Simulation summary

Compound; Symmetry; Theory; Remark; Result
Na2N; Cmm2; rev-vdW-DF2; -; "unit cell volume (24 atoms) 650.6 Å³; volume per atom 27.11 Å³"
Ti2SrBaO6; P4mm; PBE; -; "unit cell volume 128.3 Å³; number of atoms in the cell 10"
Rh2GeP; P21/c; r2SCAN; -; unit cell volume (Z = 4) 230.9 Å³
Sn2As2Te5; P-3m1; r2SCAN+rVV10; -; volume of the conventional unit cell (9 atoms) 265.1 Å³
Zn5MgGeO8; Immm; r2SCAN; -; "unit cell volume 304.7 Å³; number of atoms in the cell 30"
CoAuBi3; P21/m; PET-OMat-S (machine-learned potential); -; cell volume V (10 atoms) 253.8 Å³
V2Mo2Si7Ge; Cm; BEEF-vdW; -; "unit-cell volume 321.5 Å³; number of formula units Z 2"
Cu3O4; P21/c; r2SCAN+U; -; "volume of the conventional unit cell (Z = 2) 152.5 Å³; volume per atom 10.89 Å³"
Ru5Ta3B2; P4/mbm; PBE; doubtful: the k-mesh, or the interpolation on it, may be too coarse; volume of the conventional unit cell (20 atoms) 268.5 Å³
Mg3O4BBr; R3m; PBE; -; unit cell volume (hexagonal axes, 27 atoms) 493.6 Å³
CoCr2VAs3; C2/m; r2SCAN+rVV10; -; "cell volume V 2106 Å³; number of formula units Z 20"
Hf2Y2N3; R-3m; r2SCAN+rVV10; -; "unit-cell volume (hexagonal axes) 311.2 Å³; number of atoms in the cell 21; volume per atom 14.82 Å³"
Ga2CdSiAs4; I-42m; r2SCAN; -; "unit-cell volume (16 atoms) 373.9 Å³; volume per atom 23.37 Å³"
Zr3N; R-3c; MACE-MPA-0 (machine-learned potential); -; "unit cell volume (hexagonal axes) 437.3 Å³; number of formula units Z 6"
GdDyBr6; C2; r2SCAN+rVV10; -; "cell volume V 556.3 Å³; number of formula units Z 2"
CuAu-type GaCuSe2; -; PBEsol; -; unit cell volume (4 atoms) 85.92 Å³